The (0001) surface plane of N2ScTa (P63/mmc) was studied in r2SCAN+rVV10, where its work function φ equals 3.6 eV.
Within r2SCAN meta-GGA, N4Ti3V (Pm-3m) is found to have a N(E_F) of 0.29 per eV per atom.
Within r2SCAN meta-GGA, AuSbSr2 (Fm-3m) (carriers: electrons, level: amset, length: 16, thickness: 5, oxide: 1, gates: 2, supply: 0.7, off: -8) is found to have an electron mobility along the channel of 344 cm²/Vs and a polar optical phonon scattering rate of channel electrons of 21.5 per ps.
Within r2SCAN with HSE06 band edges, Ti on the Sr site in N2SrTi (P4/nmm) (growth conditions giving the lowest defect formation energy) (remark: further charges may be stable) is found to have a defect formation energy ΔH_D,q (q = +1, E_F = E_V) of 1.18 eV.
AgAu2Zn (P4/mmm) (under an applied pressure of 3 GPa) was studied in r2SCAN meta-GGA (remark: without LO-TO splitting), where its highest optical phonon frequency at Γ equals 177 cm-1.
Within r2SCAN meta-GGA, CRu2SiW3 (Fd-3m) is found to have a ΔE_f of -0.1 eV/atom.
Within r2SCAN meta-GGA, YMg3Zn4 (P4/mmm) is found to have a calculated energy band gap of 0.0 eV.
As4Ni6Y (P-6m2) was studied in r2SCAN meta-GGA, where its N(E_F) equals 0.45 per eV per atom.
Within r2SCAN+rVV10, C8H24As6BiN2RbS12 (R-3) is found to have an average frequency weighted by the Rb partial VDOS of 59 cm-1, an average frequency weighted by the Bi partial VDOS of 77 cm-1, an average frequency weighted by the C partial VDOS of 757 cm-1, an average frequency weighted by the As partial VDOS of 164 cm-1, an average frequency weighted by the N partial VDOS of 867 cm-1 and an average frequency weighted by the H partial VDOS of 1670 cm-1.
Within HSE06 hybrid DFT, the (0001) surface of As2Se3 (P-3m1) (ending in Se over As, from the bulk band edges) is found to have a surface ionization potential of 5.4 eV.
As2Pd7Zr (I4/mmm) was studied in HSE06 hybrid DFT (remark: doubtful: it includes the strain energy of another functional's geometry), where its ΔE_f equals -0.7 eV/atom.
Within HSE06+BSE, K3HCl2 (P-3m1) (-1.5% uniaxial strain along [11-20]) is found to have a binding energy of the lowest zero-momentum exciton of 1.667 eV, an E_opt (first bright exciton) of 3.637 eV and a BSE refractive index at 589 nm of 1.792.